Computed values

ordered SrSe0.5Te0.5 (R3m) / r²SCAN / unit cell volume (hexagonal axes, 12 atoms): 414.1 Å³
BaLaRuO4 (I4mm) / r²SCAN / unit cell volume (14 atoms): 203.8 Å³ / volume per atom: 14.56 Å³
YAl4Sn (F-43m) / r²SCAN / unit cell volume (Z = 4): 476.4 Å³
YAgS2 (P2/m) / PBEsol / unit cell volume (Z = 2): 178.4 Å³ / volume per atom: 22.30 Å³
PbMnTeO6 (P312) / r2SCAN+U / unit cell volume (9 atoms): 122.8 Å³ / volume per atom: 13.64 Å³
MgHg3S3Te (P3m1) / PET-OMat-S (machine-learned potential) / unit cell volume: 452.1 Å³ / number of atoms in the cell: 16
NaCl-type lithium iodide / HSEsol / unit cell volume (8 atoms): 208.2 Å³
CaSnF6 (R-3) / PBEsol / unit cell volume (hexagonal axes, Z = 3): 420.8 Å³
BaCaTaNbO6 (F-43m) / r2SCAN+SOC / unit cell volume: 531.3 Å³ / number of atoms in the cell: 40
Tl4TiCrO6 (C2/c) / PBE+U / unit cell volume: 772.3 Å³ / number of formula units Z: 4
U3Fe4Ge4 (Immm) / r²SCAN / unit cell volume (22 atoms): 388.7 Å³ / volume per atom: 17.67 Å³
NbRuAs (F-43m) / r2SCANh / unit cell volume (Z = 4): 207.0 Å³
InTe (indium monotelluride) (R3m) / SevenNet-l3i5+D3(BJ) (machine-learned potential) / unit cell volume (hexagonal axes, 12 atoms): 419.3 Å³
CsCaP (P4/nmm) / PET-MAD-S 1.6 (machine-learned potential) / unit cell volume (6 atoms): 208.7 Å³ / volume per atom: 34.79 Å³
CuInTe2 (copper indium telluride) (P3m1) / PET-OMAD-S (machine-learned potential) / unit cell volume: 118.5 Å³ / number of formula units Z: 1
Mo3Sb2O12 (Pbcn) / r²SCAN / unit cell volume (68 atoms): 1310 Å³